Simulation summary

[optB88-vdW] cubic ZrO2 (Fm-3m): unit cell volume (12 atoms) = 133.3 Å³, volume per atom = 11.11 Å³